First-principles data

crystal, symmetry, theory, result
Be2Sn2As3P, C2, r²SCAN, elastic constant (C11) 133 GPa; elastic constant (C12) 46.6 GPa; elastic constant (C13) 31.2 GPa; elastic constant (C22) 117 GPa; elastic constant (C23) 48.2 GPa; elastic constant (C33) 133 GPa
Y3ScSb4, Cmmm, r2SCAN+rVV10, elastic constant (C11) 118 GPa; elastic constant (C12) 20.3 GPa; elastic constant (C13) 62.2 GPa; elastic constant (C22) 161 GPa; elastic constant (C23) 20.2 GPa; elastic constant (C33) 119 GPa
NaZn(SO4)F, C2/c, r²SCAN, elastic constant (C46) 4.1 GPa
Sr4SiP4, P-43n, r2SCAN+rVV10, elastic constant (C11) 109 GPa; elastic constant (C12) 27.2 GPa; elastic constant (C44) 30.3 GPa
Gd3ZnO, Pm-3m, r²SCAN, elastic constant (C11) 156 GPa; elastic constant (C12) 41.5 GPa; elastic constant (C44) 42.7 GPa
SrLa4Y3Se8, R-3m, r2SCAN+rVV10, elastic constant (C11) 123 GPa; elastic constant (C12) 36.8 GPa; elastic constant (C13) 64.8 GPa; elastic constant (C33) 99.5 GPa; elastic constant (C44) 63.0 GPa; elastic constant (C14) -29.0 GPa
RbBa2ReN4, P2_1, r²SCAN, elastic constant (C44) 24.9 GPa; elastic constant (C55) 23.3 GPa; elastic constant (C66) 10.4 GPa; elastic constant (C15) 10.9 GPa; elastic constant (C25) -8.0 GPa; elastic constant (C35) -3.8 GPa
Sm3NS3, Pnma, r²SCAN, elastic constant (C11) 103 GPa; elastic constant (C12) 49.0 GPa; elastic constant (C13) 36.9 GPa; elastic constant (C22) 151 GPa; elastic constant (C23) 52.6 GPa; elastic constant (C33) 89.5 GPa
WSb3(PO4)6, R3, r2SCAN+U, elastic constant (C15) 7.7 GPa
Ca4TbO(BO3)3, Cm, r²SCAN, elastic constant (C11) 179 GPa; elastic constant (C12) 70.1 GPa; elastic constant (C13) 85.6 GPa; elastic constant (C22) 183 GPa; elastic constant (C23) 71.8 GPa; elastic constant (C33) 169 GPa
Zr2V4Al3N3, C2/c, r²SCAN, elastic constant (C46) 2.0 GPa
LaMoBO6, P2_1, r²SCAN, elastic constant (C44) 52.5 GPa; elastic constant (C55) 30.3 GPa; elastic constant (C66) 23.3 GPa; elastic constant (C15) -7.8 GPa; elastic constant (C25) -6.4 GPa; elastic constant (C35) 5.0 GPa
Y3RuO7, Amm2, r2SCAN and HSE06, elastic constant (C44) 87.9 GPa; elastic constant (C55) 74.5 GPa; elastic constant (C66) 107 GPa
Nb5VMo4, P4/mmm, r²SCAN, elastic constant (C11) 347 GPa; elastic constant (C12) 114 GPa; elastic constant (C13) 127 GPa; elastic constant (C33) 334 GPa; elastic constant (C44) 43.2 GPa; elastic constant (C66) 48.7 GPa
W3Al2Si4, C2, r²SCAN, elastic constant (C46) -5.1 GPa
BaGa4, I4/mmm, r²SCAN, elastic constant (C11) 90.4 GPa; elastic constant (C12) 29.7 GPa; elastic constant (C13) 37.9 GPa; elastic constant (C33) 95.1 GPa; elastic constant (C44) 44.9 GPa; elastic constant (C66) 43.4 GPa
Ba2(CN2)BrCl, Cm, r2SCAN+rVV10, elastic constant (C46) 0.7 GPa
hafnium tin carbide MAX phase, -, r²SCAN, elastic constant (C11) 259 GPa; elastic constant (C12) 66.2 GPa; elastic constant (C13) 104 GPa; elastic constant (C33) 264 GPa; elastic constant (C44) 104 GPa
Sc4NiPt3, Pmmm, r²SCAN, elastic constant (C11) 192 GPa; elastic constant (C12) 120 GPa; elastic constant (C13) 117 GPa; elastic constant (C22) 209 GPa; elastic constant (C23) 96.3 GPa; elastic constant (C33) 205 GPa
Sr2Pd2Sn3, C2/m, r²SCAN, elastic constant (C11) 78.0 GPa; elastic constant (C12) 42.2 GPa; elastic constant (C13) 34.8 GPa; elastic constant (C22) 104 GPa; elastic constant (C23) 53.6 GPa; elastic constant (C33) 78.4 GPa
CrGeSe3, P2_1/m, r2SCAN+rVV10, elastic constant (C44) 6.9 GPa; elastic constant (C55) 13.0 GPa; elastic constant (C66) 47.9 GPa; elastic constant (C15) 0.0 GPa; elastic constant (C25) 0.4 GPa; elastic constant (C35) -0.2 GPa
KSb2F7, P2_1/c, r2SCAN+rVV10, elastic constant (C46) 1.6 GPa
Mg3MoN4, C2/m, r²SCAN, elastic constant (C46) -3.5 GPa
Mg2AsN3, Cmc2_1, r²SCAN, elastic constant (C11) 266 GPa; elastic constant (C12) 101 GPa; elastic constant (C13) 95.0 GPa; elastic constant (C22) 249 GPa; elastic constant (C23) 95.2 GPa; elastic constant (C33) 190 GPa